Simulation summary

According to vdW-DF3-opt2, ZrPCl (Pmmn) has a formation energy of -1.40 eV per atom.
At the r2SCAN level, MnPd3Be (Pm-3m) shows a net magnetic moment of 0.00 μB per atom.
According to r²SCAN+rVV10, CsV2F6 (Imma) has a calculated band gap of 0.00 eV.
According to r2SCAN, a (10-12)-oriented HfTi2 surface (P6/mmm) has a surface energy of 2.12 J/m².
According to SevenNet-l3i5 (machine-learned potential), CdMnTe2 (P312) (remark: not the ground state) has a shear modulus (Hill average) of 10.24 GPa, a Young's modulus (Hill average) of 28.59 GPa, an elastic constant C11 of 65.72 GPa, an elastic constant C12 of 42.30 GPa, an elastic constant C13 of 33.86 GPa and an elastic constant C33 of 60.72 GPa.
At the r²SCAN+rVV10 level, RbBaBi (P6_3/mmc) shows a density of 5.77 g/cm³, an energy above competing phases of -63 meV/atom and a cohesive energy of 2.80 eV/atom.
At the r2SCAN level, Hg6Sb2OF12 (P1) shows a calculated band gap of 2.48 eV.
At the r²SCAN+U level, CuNiF6 (R-3) shows a change of the lead of parallel spins for each 1% more volume of -5.56 meV per magnetic atom, a size of the moments with parallel spins over that in the opposed order of 1.05 and a share of the antiparallel order's lead that 1% more volume takes away of -3.7 %.